Simulation summary

GGA-PBE run on cubic Mg1 S1 (F-43m, no. 216) finished: unit-cell volume (Z = 4) = 184.5 Å³